Simulation summary

When SrMgCdCl6 [P-31c] is calculated with r2SCAN+rVV10, the density-of-states mass of conduction electrons is 0.52 m0, the effective DOS N_c (T = 300 K) is 9.5e+18 per cm³, the CB1–CB2 separation is 0.40 eV, the hole mass is 7.0 m0, the valence-band density-of-states effective mass is 19 m0 and the N_V (300 K) is 2e+21 per cm³.

When the cesium thallium iridium oxide Cs₂Tl₂IrO₄ [C2/m] is calculated with r2SCAN+rVV10, the density-of-states mass of conduction electrons is 8.5 m0, the effective DOS N_c (T = 300 K) is 6.3e+20 per cm³, the ΔE to next CB (same spin) is 0.00 eV, the hole mass is 1.9 m0, the valence-band density-of-states effective mass is 2.4 m0 and the N_V (300 K) is 9.6e+19 per cm³.